DFT results

crystal  space group  case  theory  remark  result
InAg$_{2}$Rh  P4/mmm, tetragonal  -  PBEsol  -  D(E) averaged from about 0.4 eV below to about 0.4 eV above E$_{F}$ 0.277 states/eV per atom
Ni3TeO6  R3  -  r2SCAN+U and HSE06  signs depend on the cell's orientation  piezoelectric constant e$_{11}$ 0.14 C/m2; piezoelectric constant e$_{14}$ -0.09 C/m2; piezoelectric constant e$_{15}$ 0.25 C/m2; piezoelectric constant e$_{22}$ 0.04 C/m2; piezoelectric constant e$_{31}$ 0.16 C/m2; piezoelectric constant e$_{33}$ 0.26 C/m2
Si$_{2}$C$_{3}$  R3m, rhombohedral  P = 2 GPa  WC  -  D(E) averaged from about 0.2 eV below to about 0.2 eV above E$_{F}$ 0.109 states/eV per atom
TaO$_{5}$As  P4/n, tetragonal  hole-type charge carriers  HSE06+SOC  -  maximum power factor per unit relaxation time (PF/τ) at 300 K 24 ×10¹⁰ W/(m K² s); maximum power factor per unit relaxation time (PF/τ) at 600 K 38 ×10¹⁰ W/(m K² s); maximum power factor per unit relaxation time (PF/τ) at 900 K 45 ×10¹⁰ W/(m K² s)
CeTl$_{2}$P$_{2}$S$_{7}$  P2$_{1}$/c, monoclinic  -  PBE0  -  calculated smallest direct gap 3.99 eV
CaBiAs$_{2}$O$_{8}$  I$\bar{4}$, tetragonal  -  r2SCAN  -  unscreened free-carrier plasma energy ħω_p 1.62 eV; smallest principal value of unscreened ħω_p 0.98 eV; solar-weighted absorptance of an optically thick sample 82 %; visible light transmission (VLT) through a 10 nm film 85 %; bandwidth of hyperbolic dispersion 0.07 eV; mean interband ε″ (800–2500 nm) 6.0
SnHgAg$_{2}$Te$_{2}$S$_{2}$  C2, monoclinic  $\mathrm{Al_{Sn}}$, in the growth regime where the defect forms most readily  r2SCAN+rVV10 with HSE06 band edges  -  formation energy ΔE$_{f}$ with the Fermi level at the center of the bandgap 0.88 eV
V$_{2}$TiCeO$_{6}$  P1, triclinic  -  r2SCAN+U  -  magnetic moment 0.0 μB/atom
K3Ni2PaO6  C2/m  -  r2SCAN+U  -  average volume per atom 14 Å³ per atom
MgSr$_{3}$H$_{8}$  P6$_{3}$mc, hexagonal  -  r2SCAN  -  energy above the convex hull 28 meV atom⁻¹; energy of cohesion 2.69 eV atom⁻¹; mass per unit volume 3.20 g/cm^3
SrB$_{2}$H$_{8}$  Pbcn, orthorhombic  hole-type charge carriers  r2SCAN+SOC  -  thermopower at 600 K for a doping level of 1e+18 cm⁻³ 698 μV K⁻¹; thermopower at 600 K for a doping level of 1e+19 cm⁻³ 500 μV K⁻¹; thermopower at 600 K for a doping level of 1e+20 cm⁻³ 308 μV K⁻¹; thermopower at 600 K for a doping level of 1e+21 cm⁻³ 143 μV K⁻¹
P63/mmc La(0001) on P63/mmc CuS(0001)  -  -  r2SCAN+rVV10  -  work of separation per unit area 4.56 J/m^2; minimum interfacial distance 2.83 Å; contact potential difference Φ(film) − Φ(substrate) -0.378 eV